Calculated properties

AuCs [Pm3̄m, no. 221], -1.2% (110) biaxial strain / HSE06@PBE / calculated energy gap: 0.96 eV; vs measured: unstrained AuCs (CsCl type, Pm-3m): optical gap 2.6 eV (298 K)
L10 NiCu [P4/mmm] / r2SCAN / phonon resistivity ρ_ph perpendicular to c at T = 300 K: 3.847 micro-ohm cm / ρ_c (phonon-limited, 300 K): 4.115 micro-ohm cm / λ_ep: 0.136 / electron mean free path at 300 K: 19.66 nm
GeLi₃Pd [P6₃/mmc, no. 194] / the learned potential PET-MAD, at its own relaxed structure and not DFT's / MLIP equilibrium volume V_0: 15.87 A^3/atom / formation energy from geometry optimization with a machine learning interatomic potential alone: -0.408 eV/atom / MLIP E_hull (MLIP-relaxed structure): 85 meV per atom
AsGeSe [Pnna, no. 52], sheet, 3 layers thick / r²SCAN+D3(BJ) / cleavage energy E_cl: 0.31 J/m²
LaIn(BO3)2 [R-3] / r²SCAN+U / ρ_calc: 5.08 g/cm³ / energy relative to competing phases: 26 meV per atom
Ba2BiInS5 [Cmc21] / mBJ / calculated difference between the lowest direct gap and the fundamental band gap in mBJ: 0.40 eV
As₂Ga₃N [I4̄m2, no. 119] / PBEsol / calculated energy gap: 0.00 eV
ZnTe [F-43m], -1.5% biaxial strain in the (110) plane, other dimensions held / PBEsol / m_h* (harmonic average over directions): 0.192 m0 / E_strain: 6.589 meV per atom; vs measured: unstrained ZnTe (F-43m): hole mass 0.6 m_e (300 K)